Simulation summary

r²SCAN predicts that Al4 Ga1 Pd3 Y2 [#115] has a hull distance of 72 meV per atom, a cohesive energy of 4.60 eV/atom, a DOS at the Fermi level of 0.55 per eV per atom, a bare linear specific-heat coefficient γ_b of 13.0 mJ/(mol K²) and a density of 6.06 g/cm³.